Simulation summary

Task: estimate the r²SCAN result for the monoclinic LiLa$_2$OsO$_6$ (001) surface in P2$_1$/c, No. 14 (top layer a half layer of La$_2$O$_2$, then 2 O, LiOs, 2 O, La$_2$O$_2$ and 2 O).
Answer: E$_{surf}$ 1.53 J m⁻²

Task: estimate the HISS+SOC result for the tetragonal SrRh$_2$Ga$_2$ (100) surface in I4/mmm, No. 139 (8.6 Å slab) (remark: doubtful: it includes the strain energy of another functional's geometry).
Answer: E$_{surf}$ 1.45 J m⁻²

Task: estimate the r²SCAN result for the (111) surface of L12 PdCu3 in Pm-3m (ending in PdCu3 over PdCu3).
Answer: E$_{surf}$ 1.51 J m⁻²

Q: What does r²SCAN give for the (101) surface of chalcopyrite LiInTe2 in I-42d?
A: The E$_{surf}$ is 0.36 J m⁻².

Q: What does r²SCAN give for the tetragonal Ba$_3$Sc$_2$O$_5$S (001) surface in P4/mmm, No. 123 (top layer a half layer of S, then Ba)?
A: The E$_{surf}$ is 0.58 J m⁻².

Task: estimate the HSE06 result for the (110) surface of Ta5WRu4 in P4/mmm (9.0 Å film) (remark: doubtful: it includes the strain energy of another functional's geometry).
Answer: E$_{surf}$ 2.39 J m⁻²

Q: What does r2SCAN+rVV10 give for the (110) surface of Ag2BeSnTe4 in I-42m (ending in half a plane of Ag over Te)?
A: The E$_{surf}$ is 0.54 J m⁻².

Task: estimate the r2SCAN+rVV10 result for the monoclinic Nb$_2$Te$_2$Se (100) surface in C2/m, No. 12.
Answer: E$_{surf}$ 0.30 J m⁻²

Q: What does r²SCAN give for the orthorhombic MoTc$_4$Si$_3$ (110) surface in Cmcm, No. 63?
A: The E$_{surf}$ is 2.28 J m⁻².

Q: What does r²SCAN give for the rhombohedral YAu$_8$Sc$_7$S$_{16}$ (01$\bar{1}$5) surface in R$\bar{3}$m, No. 166?
A: The E$_{surf}$ is 0.58 J m⁻².

Q: What does r²SCAN give for the trigonal CaMn$_2$Nb$_3$O$_9$ (01$\bar{1}$2) surface in P3c1, No. 158?
A: The E$_{surf}$ is 1.13 J m⁻².

Task: estimate the PBEsol result for the (010) surface of Pd3Au4Cu in C2/m (8.0 Å film).
Answer: E$_{surf}$ 1.55 J m⁻²